First-principles data

r²SCAN run on Cu5Ca4O10 in Cmme finished: hole effective mass along the b axis = 2.0 m0, a-axis hole effective mass = 2.3 m0
BEEF-vdW run on MnNi5Pd2 in I4/mmm finished: calculated energy gap = 0.0 eV
HSE06 + SOC run on CrO2F2 in P21/c, electrons in the conduction band (remark: The electrons are so heavy that they may hop rather than move in bands, which the calculation assumes) finished: thermoelectric power at 900 K and a carrier density of 1e+18 cm⁻³ = -872 μV K⁻¹, thermoelectric power at 900 K and a carrier density of 1e+19 cm⁻³ = -674 μV K⁻¹, thermoelectric power at 900 K and a carrier density of 1e+20 cm⁻³ = -475 μV K⁻¹, thermoelectric power at 900 K and a carrier density of 1e+21 cm⁻³ = -277 μV K⁻¹
r²SCAN run on SnPtTi6 in Pm-3 finished: free-carrier plasma frequency = 2.43 eV, rms band velocity at the Fermi level = 1.89 ×10⁵ m/s, resistivity–mean free path product (ρλ) = 17.3 ×10⁻¹⁶ Ω m², current spin polarisation P = 1 %
r2SCAN+rVV10 with HSE06 band edges run on InSiS3 in C2/m, P incorporated on the S sublattice, Wyckoff position 4i (0.31, 0, 0.11), at the chemical potential limit that most favours the defect finished: defect formation energy with EF halfway between the VBM and CBM = 0.88 eV
r2SCAN+rVV10 with HSE06 band edges run on InLiK2As2 in Cmce, As vacancy defect, frac. coords [0, 0.1, 0.23], Wyckoff symbol 8f (remark: further charges may be stable) finished: E(+/0) - E_VBM = 1.04 eV, E_CBM - E(+/0) = 0.37 eV, E(0/-) - E_VBM = 1.24 eV, E_CBM - E(0/-) = 0.17 eV
r2SCAN+rVV10 shifted to the HSE06 gap run on CuAgTl2Cl4 in I-42m finished: n(0) = 2.13, ion-clamped dielectric constant = 4.53, 589 nm refractive index = 2.21, long-wavelength refractive-index anisotropy = 0.116, birefringence at 589 nm = 0.153, direct optical absorption onset E_onset at 1 μm⁻¹ = 2.79 eV
r2SCAN with HSE06 band edges run on Ga2MgSiAs4 in I-42m, As vacancy defect, growth conditions giving the lowest defect formation energy finished: formation energy (charge -3, Fermi level at VBM) = 7.02 eV
r2SCAN+rVV10 run on Ir(001)/X1 oxyorthosilicate-type La2SiO5(−101) (remark: this method failed a lab check: a work of adhesion's change between two substrates) finished: interfacial cleavage energy = 1.38 J m⁻², Wad (capped at 2γ_metal) = 1.38 J m⁻², angle of contact = 128 °
r²SCAN run on Y3TaO7 in P-1 finished: stiffness matrix element C24 = 3.5 GPa, stiffness matrix element C25 = -0.8 GPa, stiffness matrix element C26 = 22.0 GPa, stiffness matrix element C34 = 23.6 GPa, stiffness matrix element C35 = -15.8 GPa, stiffness matrix element C36 = 11.5 GPa
r2SCAN+rVV10 run on Na4PbSi2Te6 in C2 finished: V/N = 31 Å³/atom
r2SCAN+rVV10 run on CuSb2F12 in P-1, (010) surface, ending in half a plane of Cu over 6 F, from the bulk band edges finished: E_vac − E_VBM = 9.3 eV
r²SCAN run on Pd4Cu3Te in Fmmm finished: optical dielectric constant (real part, 633 nm) = -7.5, imaginary part of the dielectric constant at a wavelength of 633 nm = 21
r²SCAN run on SrAgIn in Imm2 finished: imaginary part of the interband dielectric function at 3 eV = 6.3, imaginary part of the interband dielectric function at 5 eV = 3.9
r²SCAN run on PtLaAs in I41md finished: color coordinate L* = 70, CIELAB a* = -3, b* = 3, C* value in CIELAB color space = 4
r²SCAN run on GaPtSrGe2 in I-4m2 finished: optical dielectric constant (real part, 633 nm) = -1.1, imaginary part of the dielectric constant at a wavelength of 633 nm = 22